Calculated properties

Formula, Space group, Theory, Remark, Net moment [μB/formula unit]
LaMgGa, P-62m, DFT (r2SCAN), -, 0.00
La2MnAlSe6, Fm-3m, DFT-PBEsol, another spin order may be lower, 3.95
Ce2Fe17C3, R-3m, DFT (r2SCAN), -, 41.35
MoFe, Cmme, DFT-PBE, another spin order may be lower, 2.10
Hg13Cd2, R-3m, r2SCAN+rVV10, -, 0.00
CsBO2, R-3c, DFT (r2SCAN), -, 0.00
Fe2Sn, P-3m1, WC, another spin order may be lower, 4.79
Sr2ZrRuO6, I4/m, revTPSS, another spin order may be lower, 2.0